Calculated properties

| crystal | symmetry | method | Sommerfeld coefficient γ in r2SCAN [mJ/(mol K²)] |
|---|---|---|---|
| Ti4AlN2 | Cmcm | r2SCAN with the coupling to phonons | 10.61 |
| ScHf5N5 | C2/m | r2SCAN with the coupling to phonons | 14.29 |
| Ti5NbC6 | C2/m | r2SCAN with the coupling to phonons | 7.07 |
| Hf5C4O | C2/m | r2SCAN with the coupling to phonons | 7.22 |